trigonal WMoCSi (P3m1) by GGA-PBE => cell volume V 50.45 Å³, number of formula units Z 1, volume per atom 12.61 Å³
MgGa (Pm-3m) by HISS => unit-cell volume 38.10 Å³, number of atoms in the cell 2
γ'-MoC (P63/mmc) by optB88-vdW => unit-cell volume (8 atoms) 84.64 Å³
rhombohedral CuTaF6 (R-3) by r²SCAN+U => cell volume (hexagonal axes) 342.2 Å³, number of formula units Z 3
rhombohedral Au3Ag2Sn (R32) by HSEsol+SOC => cell volume V (hexagonal axes) 315.7 Å³, number of formula units Z 3
monoclinic LiMnO(PO4) (C2/c) by r²SCAN => unit cell volume 317.4 Å³, number of atoms in the cell 32
tetragonal Zr4Co4Si7 (I4/mmm) by r²SCAN => cell volume 836.4 Å³, number of formula units Z 4, volume per atom 13.94 Å³
rhombohedral CaZrN2 (R-3m) by r²SCAN => unit-cell volume (hexagonal axes) 159.4 Å³, number of formula units Z 3
orthorhombic Al2TeO6 (Cmmm) by MACE-MPA-0+D3(BJ) (machine-learned potential) => unit cell volume 356.2 Å³, number of atoms in the cell 36
tetragonal CaAuCuSi2 (I-4m2) by HSE => unit cell volume (10 atoms) 175.9 Å³, volume per atom 17.59 Å³
Rb2Li2SeTe (P4mm) by r²SCAN => unit cell volume (6 atoms) 177.2 Å³, volume per atom 29.53 Å³
monoclinic La4N2S3 (C2/c) by r²SCAN => cell volume (36 atoms) 855.7 Å³
tetragonal CsKS (P42/mmc) by MACE-MPA-0 (machine-learned potential) => volume of the unit cell (6 atoms) 247.2 Å³
monoclinic PdSe5 (P2/m) by LDA => conventional cell volume 122.2 Å³, number of formula units Z 1
monoclinic CaV2O6 (C2/m) by GGA-PBEsol (remark: doubtful) => unit cell volume (18 atoms) 268.4 Å³
monoclinic Fe2Pd8Bi (C2/m) by r²SCAN => unit cell volume (Z = 2) 339.9 Å³, volume per atom 15.45 Å³